Calculated properties

We ran HISS on tetragonal LuGeS (P4/nmm) and found that its density of states N(E) averaged over approximately EF ± 0.2 eV is 0.219 states/eV per atom.

When orthorhombic MgCu2La2 (Immm) (lattice fixed to that of La2Cu2Zn) is calculated with GGA-PBEsol, the density of states N(E) averaged over approximately EF ± 0.2 eV is 0.878 states/eV per atom.

When rhombohedral RhNiF6 (R-3) (-2.4% isotropic strain within the (0001) plane) is calculated with PBEsol+SOC, the density of states N(E) averaged over approximately EF ± 0.2 eV is 0.781 states/eV per atom, the largest single-site spin moment (m_max) is 1.673 μB and the largest absolute orbital contribution to an atom's magnetic moment is 0.138 μB.

When tetragonal Ga2CuIr2CrHf2 (P-4m2) is calculated with v2-sregTM, the density of states N(E) averaged over approximately EF ± 0.2 eV is 0.434 states/eV per atom, the spin polarization around the Fermi energy is -36.82 % and the largest single-site spin moment (m_max) is 1.904 μB.

We ran DFT-LDA on orthorhombic WNbCN (Pmn21) and found that its density of states N(E) averaged over approximately EF ± 0.2 eV is 0.134 states/eV per atom.

We ran r2SCAN meta-GGA on TiRuCoGa (F-43m) (at 2 GPa) and found that its density of states N(E) averaged over approximately EF ± 0.2 eV is 0.112 states/eV per atom.

When hexagonal Sn5Mg (P-62m) (+1.5% [0001] uniaxial strain) is calculated with OFR2, the density of states N(E) averaged over approximately EF ± 0.2 eV is 0.501 states/eV per atom.

When Hf3NbCN3 (Amm2) (-1.5% biaxial strain in the (001) plane) is calculated with DFT-LDA, the density of states N(E) averaged over approximately EF ± 0.2 eV is 0.289 states/eV per atom.